DFT results

Q: What does PBEsol give for rock-salt NbC (Fm-3m)?
A: The volume of the conventional unit cell (Z = 4) is 88.01 Å³.

Q: What does PBEsol give for Heusler LuNi2Sn (Fm-3m)?
A: The unit cell volume (Z = 4) is 251.4 Å³ and the volume per atom is 15.71 Å³.

Task: estimate the PET-OMat-S (machine-learned potential) result for FeCo5Pt4 (Amm2).
Answer: unit cell volume (20 atoms) 263.1 Å³

Task: estimate the PET-OMAD-S (machine-learned potential) result for CSn3 (Pm).
Answer: conventional cell volume (Z = 3) 293.2 Å³ and volume per atom 24.43 Å³